DFT results

Cu4 O17 P4 Sr1 Ti1 (P4212, No. 90) was studied in DFT-r2SCAN, where its in-plane (ab) hole effective mass equals 22 m_0. Within r²SCAN with spin–orbit coupling, Bi2CdO4 (I41/amd) is found to have a VB spin splitting of 0.00 meV, an α (VB spin splitting) of 0.00 eV Å, a spin splitting of the conduction band of 0.00 meV and a spin-splitting coefficient α_CB of 0.00 eV Å. Within r²SCAN+rVV10, amorphous Ge72La5Te23 oxide (remark: a learned potential made the glass) is found to have a Cahill minimum lattice thermal conductivity at 300 K of 0.73 W/mK, a high-temperature limit of the Cahill-Pohl minimum thermal conductivity of 0.77 W/mK, a P-wave velocity V_P of 3.91 km/s and a transverse sound velocity of 2.23 km/s. Cd2 O3 Zn1 (Imm2, No. 44) was studied in DFT-r2SCAN, where its average Bader charge of Cd equals 1.20 e, its average Bader charge of Zn equals 1.28 e and its average Bader charge of O equals -1.22 e. As2 Ge1 Se4 (Cm, No. 8) was studied in rev-vdW-DF2, where its mass per unit volume equals 5.56 g/cm^3 and its E_hull (compound itself excluded from the hull) equals 6 meV atom⁻¹. Cd1 O2 Zn1 (I-42d, No. 122) was studied in DFT-r2SCAN, where its lowest zone-center optical phonon frequency (negative if imaginary) equals 90.07 cm^-1, its orientation-averaged phonon thermal conductivity at 300 K equals 11.06 W/mK, its lattice contribution to the thermal conductivity normal to the c axis at 300 K equals 11.29 W/mK, its c-axis component of the lattice thermal conductivity tensor at 300 K equals 10.59 W/mK and its κ_l,avg (300 K, no isotope scattering) equals 11.50 W/mK. Cl6 K1 Pb1 Pu1 (P42nm, No. 102) was studied in r²SCAN+rVV10, where its spacing between the uppermost valence band and the next one of like spin equals 0.00 eV and its E_VBM − E_VBM(opposite spin) equals 1.88 eV. Ta2MnS2Se4 (P3m1) (spins alternating (0001) planes) was studied in rev-vdW-DF2, where its volume per atom equals 20.9 Å³/atom. B2 Ru5 Sc1 Ta2 (Cmmm, No. 65) was studied in DFT-r2SCAN, where its Ru–B nearest-neighbor distance equals 2.19 Å, its Ta–Ru nearest-neighbor distance equals 2.64 Å, its Sc–B nearest-neighbor distance equals 2.68 Å and its Ta–B nearest-neighbor distance equals 2.71 Å. Within DFT-r2SCAN, Mo1 O6 Sr3 (P1, No. 1) is found to have a Mo–O nearest-neighbor distance of 1.83 Å and a Sr–O nearest-neighbor distance of 2.34 Å. Mo2 S6 W1 (P-6m2, No. 187) was studied in r²SCAN and r²SCAN+rVV10, where its ion-clamped dielectric constant equals 10.8, its ionic dielectric constant equals 0.06, its refraction index equals 3.29, its optical anisotropy Δn equals 1.484, its electronic zero-frequency reflectivity R(0) equals 0.285 and its electronic part of the polarisability (α_el) equals 30.7 Å³ per formula unit. Within DFT-r2SCAN, Co8 Hf1 Nb3 (P3m1, No. 156) is found to have a 5d orbital population per Hf atom (occupied states) of 3.2, a centroid of the occupied Hf 5d PDOS (E_F = 0) of -2.80 eV, a 4d orbital population per Nb atom (occupied states) of 4.4, a centroid of the occupied Nb 4d PDOS (E_F = 0) of -2.36 eV, a 3d orbital population per Co atom (occupied states) of 7.7 and a centroid of the occupied Co 3d PDOS (E_F = 0) of -2.69 eV. Within HSE12, the (100) surface plane of As1 Cr1 Te1 (Pca21, No. 29) (thickness t = 9.4 Å) is found to have a magnetic moment per atom of 1.00 Bohr magnetons per atom. Within r²SCAN with HSE06 band edges, interstitial Br in RbSbBrF3 (P-1) (in the growth that favours it most) is found to have a formation energy for E_F in the middle of the band gap of 1.63 eV. Al1 Ge1 N3 Zn1 (C222, No. 21) (temperature: 300) was studied in Boltzmann equation in r²SCAN, where its r²SCAN-calculated mean κ_ph at 300 K equals 63.4 W/mK, its lattice contribution to the thermal conductivity along the least conducting axis at 300 K, calculated by solving the BTE with the r²SCAN functional equals 55.74 W/mK, its ratio of largest to smallest principal lattice thermal conductivity at 300 K from the phonon Boltzmann equation at the r²SCAN level equals 1.22, its mean relative phonon linewidth at 300 K (BTE, r2SCAN) equals 0.38 % and its ratio of coherence conductivity κ_c to total lattice thermal conductivity κ_L at 300 K (BTE with the r2SCAN functional) equals 0.29 %. When La(OH)3 (P63/m) is measured, the density is 4.44 g/cm³. hexagonal La(OH)3 (P63/m) was studied in DFT-r2SCAN, where its E_hull equals 0.0 meV atom⁻¹, its cohesive energy equals 4.87 eV/atom and its mass per unit volume equals 4.42 g/cm^3. amorphous Hf44Zr35Y21 oxynitride with 8% N was studied in r²SCAN+rVV10 (remark: a learned potential made the glass), where its harmonic vibrational heat capacity per unit mass at 100 K equals 0.141 J g⁻¹ K⁻¹, its harmonic vibrational heat capacity per unit mass at 150 K equals 0.214 J g⁻¹ K⁻¹, its harmonic vibrational heat capacity per unit mass at 200 K equals 0.271 J g⁻¹ K⁻¹, its harmonic vibrational heat capacity per unit mass at 250 K equals 0.312 J g⁻¹ K⁻¹, its harmonic vibrational heat capacity per unit mass at 300 K equals 0.342 J g⁻¹ K⁻¹ and its harmonic vibrational heat capacity per unit mass at 400 K equals 0.379 J g⁻¹ K⁻¹. Fe2 O12 S4 Sr1 (P2/m, No. 10) was studied in r²SCAN+U, where its spacing between the uppermost valence band and the next one of like spin equals 0.00 eV. Within vdW-DF3-opt1, Au7 Cu1 (Fm-3m, No. 225) is found to have a lowest zone-center optical phonon frequency (negative if imaginary) of 37.35 cm^-1. Within DFT-r2SCAN, O8 Pd3 Sr2 (R-3m, No. 166) is found to have an energy offset between the first and second valence bands of 0.52 eV. Within r²SCAN+rVV10, Ga1 Mn3 Ru1 Sb5 (P3m1, No. 156) is found to have a maximum on-site magnetic moment of 4.27 μB, a saturation magnetic polarisation J_s of 0.39 T, an abs(P(E_F)) of 0.00 % and a FM stabilisation energy against the most favourable competing order of -6 meV per magnetic atom. Au2 Bi5 Sr5 (C2/m, No. 12) was studied in r²SCAN+rVV10, where its Au–Bi nearest-neighbor distance equals 2.82 Å, its d_NN(Bi–Bi) equals 3.21 Å, its Sr–Au nearest-neighbor distance equals 3.38 Å and its Sr–Bi nearest-neighbor distance equals 3.40 Å. C16H13Br2NO (P21/m) was studied in r²SCAN+rVV10 shifted to the HSE06 gap, where its static index of refraction (electronic only) equals 1.91, its ion-clamped dielectric constant equals 3.63, its n(589 nm) equals 2.01, its birefringence in the long-wavelength limit equals 0.567, its optical anisotropy Δn (589 nm) equals 0.745 and its Abbe no. equals 8.5. Pt2 S8 Sn1 Ti1 (C2/m, No. 12) was studied in SCAN (remark: doubtful: it includes the strain energy of another functional's geometry), where its heat of formation equals -0.71 eV/atom. B1 Ga2 In1 P3 Sb1 (Amm2, No. 38) was studied in r²SCAN+SOC, where its direction-averaged hole mass m_h (harmonic mean) equals 0.186 m_0 and its mixing energy relative to In3BP3Sb and Ga3BP3Sb in the Amm2 structure equals 0.550 meV atom⁻¹. Within DFT-r2SCAN, C8 Cl5 La8 (P21/c, No. 14) is found to have a volume per atom of 21.4 Å³/atom. Within DFT-r2SCAN, a dilute Zr solute in C54 TiSi2 (Fddd, No. 70) (remark: it replaces Ti; with a chemical potential of -1.59 eV for the replaced atom) is found to have an enthalpy of solution from the pure element of -1.22 eV. Within r²SCAN+rVV10, the (20-1) surface plane of Al1 Se3 Y1 (Pm, No. 6) (terminated by Se (out of AlSe2), with Se and Y beneath and, on the other side, terminated by AlSe (out of AlSe2), with Se beneath) is found to have an average surface energy of 0.40 J/m² and a half the trace of the mean surface stress tensor (tensile positive) of -0.1 N/m. Within DFT-r2SCAN, C1 Hf1 N1 Ta1 (R-3m, No. 166) is found to have a volume per atom of 11.4 Å³/atom. Within DFT-r2SCAN, Ag6 Ca1 Y5 (Cmmm, No. 65) is found to have a volume-specific absorption cross-section σ_abs/V of a small sphere in H₂O (400–700 nm) of 37 μm²/μm³ and a volume-specific absorption cross-section σ_abs/V of a small sphere in H₂O (700–1350 nm) of 6.5 μm²/μm³. Within DFT-r2SCAN, Cs1 H3 Mg1 (R-3m, No. 166) is found to have a highest longitudinal-optic (LO) polar mode frequency of 1205 cm^-1. Within r²SCAN+rVV10, Mg1 Rb2 Te4 Th1 (P2/m, No. 10) is found to have a heat of formation of -1.32 eV/atom.